DFT results

Task: estimate the DFT (r2SCAN) result for orthorhombic PdRb2F3Cl [Amm2].
Answer: unit cell volume (Z = 2) 312.9 Å³

Task: estimate the DFT-PBE result for orthorhombic SnV5C3 [Pmn2_1].
Answer: volume of the conventional unit cell (Z = 2) 209.9 Å³

Task: estimate the DFT (r2SCAN) result for Cd15Be8NbO24 [P1].
Answer: conventional cell volume (Z = 1) 587.5 Å³

Q: What does DFT-PBEsol give for tetragonal AlYBaO4 [I4mm]?
A: The unit cell volume (14 atoms) is 182.0 Å³.

Task: estimate the hybrid DFT (HSE06) result for Ag2In2S3Te [C2].
Answer: volume of the conventional unit cell 430.8 Å³ and number of atoms in the cell 16

Q: What does PET-OMAD-S (machine-learned potential) give for HfSi [Fm-3m]?
A: The volume of the conventional unit cell (8 atoms) is 148.3 Å³.

Task: estimate the vdW-DF-cx result for tetragonal Al4Ga3Ba [P4/mmm].
Answer: cell volume 169.4 Å³, number of formula units Z 1 and volume per atom 21.17 Å³

Q: What does DFT (LDA) give for cubic Ti3Si [Pm-3m]?
A: The conventional cell volume (Z = 1) is 58.97 Å³.

Task: estimate the DFT (r2SCAN) result for trigonal In3Pd2 [P-3m1].
Answer: unit-cell volume 100.3 Å³ and number of formula units Z 1

Q: What does HSE06+D3 give for CdI2-type HfS2?
A: The unit cell volume (3 atoms) is 63.72 Å³.

Q: What does DFT-PBEsol give for HfNb4 [Fmmm]?
A: The unit-cell volume is 364.2 Å³ and the number of formula units Z is 4.

Task: estimate the DFT-PBEsol result for trigonal CrNbTiN3 [P3m1].
Answer: unit-cell volume 56.52 Å³ and number of atoms in the cell 6